formula & space group & method & real part of the dielectric function at 633 nm & imaginary part of the dielectric constant at a wavelength of 633 nm \\
\hline
RuTi$_4$ & R$\bar{3}$m & r2SCAN & 7.8 & 29 \\
RhHfSi$_2$ & Pnma & r2SCAN & 20 & 18 \\